DFT results

We ran r2SCAN on Mg2Ag5Au (space group #55) and found that its bare conduction-electron plasma energy E_p is 7.72 eV, its lowest of the three principal unscreened plasma energies is 7.61 eV, its lowest plasmon frequency is 7.28 eV, its −ε_1/ε_2 at 633 nm is 4.7, its opaque-surface solar absorptance α_sol is 14 % and its T_lum (film thickness 10 nm) is 48 %.
When ZrCoSi2 (space group #71) is calculated with r2SCAN, the bare conduction-electron plasma energy E_p is 2.90 eV, the lowest of the three principal unscreened plasma energies is 2.64 eV, the lowest plasmon frequency is 19.41 eV, the opaque-surface solar absorptance α_sol is 50 %, the T_lum (film thickness 10 nm) is 22 % and the energy width ΔE of the hyperbolic window is 0.00 eV.
When SrNi4Sn6 (space group #121) is calculated with r2SCAN, the bare conduction-electron plasma energy E_p is 3.73 eV, the lowest of the three principal unscreened plasma energies is 3.46 eV, the lowest plasmon frequency is 14.06 eV, the opaque-surface solar absorptance α_sol is 40 %, the T_lum (film thickness 10 nm) is 20 % and the energy width ΔE of the hyperbolic window is 0.00 eV.
When La3Cu2Au4 (space group #12) is calculated with r2SCAN, the bare conduction-electron plasma energy E_p is 4.62 eV, the lowest of the three principal unscreened plasma energies is 3.91 eV, the lowest plasmon frequency is 11.48 eV, the −ε_1/ε_2 at 633 nm is 1.3, the opaque-surface solar absorptance α_sol is 35 % and the T_lum (film thickness 10 nm) is 49 %.